Simulation summary

According to r2SCAN, orthorhombic La3CuAl4 (Pmmn) has an energy above the convex hull of 62 meV per atom, a cohesive energy of 4.17 eV per atom, a Fermi-level density of states of 0.63 per eV per atom, a γ_bare of 11.92 mJ/(mol K²) and a D_calc of 4.90 g cm⁻³.